DFT results

Within r²SCAN+rVV10, La₆SnSe₃S₂ in C2/m, monoclinic is found to have an imaginary dielectric function ε2 (interband only) at 0.5 eV of 37, an imaginary dielectric function ε2 (interband only) at 0.75 eV of 13, an imaginary dielectric function ε2 (interband only) at 1 eV of 6.5, an imaginary dielectric function ε2 (interband only) at 1.25 eV of 5.3, an imaginary dielectric function ε2 (interband only) at 1.5 eV of 6.0 and an imaginary dielectric function ε2 (interband only) at 2 eV of 5.7.
Within r2SCAN, LaSc₂Zn intermetallic in P4/mmm, tetragonal is found to have an imaginary dielectric function ε2 (interband only) at 3 eV of 9.9 and an imaginary dielectric function ε2 (interband only) at 5 eV of 6.1.
Within r2SCAN, In₈Bi intermetallic in I4/mmm, tetragonal is found to have an imaginary dielectric function ε2 (interband only) at 3 eV of 5.3 and an imaginary dielectric function ε2 (interband only) at 5 eV of 1.4.
HfCo₂Cu intermetallic in P4/mmm, tetragonal was studied in r2SCAN, where its imaginary dielectric function ε2 (interband only) at 0.5 eV equals 22, its imaginary dielectric function ε2 (interband only) at 0.75 eV equals 21, its imaginary dielectric function ε2 (interband only) at 1 eV equals 25, its imaginary dielectric function ε2 (interband only) at 1.25 eV equals 26, its imaginary dielectric function ε2 (interband only) at 1.5 eV equals 31 and its imaginary dielectric function ε2 (interband only) at 2 eV equals 41.
Mg₂Bi intermetallic in I4/mmm, tetragonal was studied in r2SCAN, where its imaginary dielectric function ε2 (interband only) at 3 eV equals 20 and its imaginary dielectric function ε2 (interband only) at 5 eV equals 5.9.
Within r2SCAN, Hf₃ZrC₂Sb₂ in P3m1, trigonal is found to have an imaginary dielectric function ε2 (interband only) at 0.5 eV of 34, an imaginary dielectric function ε2 (interband only) at 0.75 eV of 34, an imaginary dielectric function ε2 (interband only) at 1 eV of 27, an imaginary dielectric function ε2 (interband only) at 1.25 eV of 23, an imaginary dielectric function ε2 (interband only) at 1.5 eV of 23 and an imaginary dielectric function ε2 (interband only) at 2 eV of 19.
Within r2SCAN, ScFe₄Ru intermetallic in F-43m, cubic is found to have an imaginary dielectric function ε2 (interband only) at 3 eV of 17 and an imaginary dielectric function ε2 (interband only) at 5 eV of 9.4.
Within r2SCAN, Hf₂PdPt₃ intermetallic in P4mm, tetragonal is found to have an imaginary dielectric function ε2 (interband only) at 0.5 eV of 30, an imaginary dielectric function ε2 (interband only) at 0.75 eV of 22, an imaginary dielectric function ε2 (interband only) at 1 eV of 18, an imaginary dielectric function ε2 (interband only) at 1.25 eV of 22, an imaginary dielectric function ε2 (interband only) at 1.5 eV of 17 and an imaginary dielectric function ε2 (interband only) at 2 eV of 11.